Calculated properties

Task: estimate the DFT-PBEsol result for Pb4MgSe2Te3 (R3m, #160).
Answer: hole effective mass mh* harmonically averaged over directions 0.135 m_e